| compound | symmetry | functional | remark | total magnetic moment [μB per formula unit] |
|---|---|---|---|---|
| Ni$_8$N | Fm$\bar{3}$m | HSE06 | - | 5.2 |
| TlGa$_2$AlAs$_4$ | I$\bar{4}$ | r2SCAN | - | 0.00 |
| RaLa$_2$Sc$_2$O$_7$ | P4$_2$/mnm | HSE06 | - | 0.00 |
| Fe$_7$Ir | I4/mmm | PBEsol | - | 17.27 |
| L10 iron platinum | P4/mmm | WC | - | 3.27 |
| cuprous tetrachloroaluminate | P3$_1$21 | r2SCAN+rVV10 | - | 0.00 |
| Gd$_2$TlP$_2$ | Cmc2$_1$ | PBE+U | another spin order may be lower | 14.8 |
| chromium(III) oxide chloride | Pmmn | r2SCAN+U+rVV10 | the magnetic order is undecided | 3.0 |
| Li$_2$BrCl | P3m1 | r2SCAN | - | 0.00 |
| Zr$_3$TiO$_8$ | Ia$\bar{3}$ | HSE06 | - | 0.00 |
| Mn$_2$TiSe$_4$ | Cm | PBEsol | other calculations of this phase find no net moment | 6.07 |
| RbBaP | Pnma | HSE06 | - | 0.00 |
| Na$_2$MgNb$_4$O$_8$ | P2/c | HSE06 | - | 0.00 |
| ScTiAu$_6$ | Pmm2 | r2SCAN | - | 0.59 |
| KLi$_2$AuO$_2$ | Pnnm | r2SCAN | - | 0.00 |
| CoPdNi$_3$ | Cm | HSE06 | another spin order may be lower | 4.89 |
| NiPdF$_4$ | Pmn2$_1$ | r2SCAN+U | - | 0.00 |
| Ti$_3$Nb$_3$HgIn | P4mm | r2SCAN | - | 0.00 |
| Lu$_3$S$_4$ | Cmmm | r2SCAN | - | 0.00 |
| TaVSe5 | I4mm | RPBE | another spin order may be lower | 0.82 |
| Hf$_8$FeCoZn$_2$ | I4/mmm | r2SCAN | another spin order may be lower | 1.30 |
| Ca2IrPd7Al2 | Pmmm | r2SCAN | the magnetic order is undecided | 0.00 |
| rhombohedral LaNiO$_3$ | - | PBEsol | the magnetic order is undecided | 0.1 |
| La2ZnGeO2 | P63/mmc | r2SCAN | - | 0.00 |